elpasolite InKCs2F6
functional: r2SCAN
In 5p orbital occupancy per atom: 0.6
centre of gravity of the occupied In 5p states with respect to the top of the valence band: -2.03 eV
F 2p orbital occupancy per atom: 5.7
centre of gravity of the occupied F 2p states with respect to the top of the valence band: -0.68 eV

monoclinic ErSeO3F [P21/c]
functional: r2SCAN
F 2p orbital occupancy per atom: 5.6
centre of gravity of the occupied F 2p states with respect to the top of the valence band: -3.47 eV

Ba4SbI3 [P2/c]
functional: r2SCAN+rVV10
I 5p orbital occupancy per atom: 5.7
mean energy of the filled iodine 5p states measured from the Fermi level: -5.61 eV

antiperovskite Mn3RhN [Pm-3m]
functional: r2SCAN
Mn 3d orbital occupancy per atom: 5.5
mean energy of the filled manganese 3d states measured from the Fermi level: -3.16 eV
Rh 4d orbital occupancy per atom: 8.6
mean energy of the filled rhodium 4d states measured from the Fermi level: -2.29 eV
N 2p orbital occupancy per atom: 4.4
mean energy of the filled nitrogen 2p states measured from the Fermi level: -6.37 eV

Y2Pt6Ge [C2/m]
functional: r2SCAN
Ge 4p orbital occupancy per atom: 2.8
mean energy of the filled germanium 4p states measured from the Fermi level: -4.90 eV

CuSbS [Pnma]
functional: r2SCAN
Cu 3d orbital occupancy per atom: 9.7
mean energy of the filled copper 3d states measured from the Fermi level: -2.67 eV
Sb 5s orbital occupancy per atom: 1.7
mean energy of the filled antimony 5s states measured from the Fermi level: -9.89 eV
Sb 5p orbital occupancy per atom: 3.0
mean energy of the filled antimony 5p states measured from the Fermi level: -4.25 eV

rhombohedral ordered Sr3.5Ca0.5PdO6 [R32]
functional: r2SCAN
Pd 4d orbital occupancy per atom: 7.9
centre of gravity of the occupied Pd 4d states with respect to the top of the valence band: -3.69 eV
O 2p orbital occupancy per atom: 5.2
centre of gravity of the occupied O 2p states with respect to the top of the valence band: -1.87 eV

Tl5At2Br3 [C2/m]
functional: r2SCAN+rVV10
Tl 6s orbital occupancy per atom: 1.9
centre of gravity of the occupied Tl 6s states with respect to the top of the valence band: -4.26 eV
Tl 6p orbital occupancy per atom: 0.9
At 6p orbital occupancy per atom: 5.1
centre of gravity of the occupied At 6p states with respect to the top of the valence band: -1.48 eV
Br 4p orbital occupancy per atom: 5.4